Calculated properties

We ran r²SCAN on Al2PdTi3 [Cmmm, no. 65] and found that its product of resistivity and electron mean free path along the least favourable axis is 28.4 ×10⁻¹⁶ Ω m².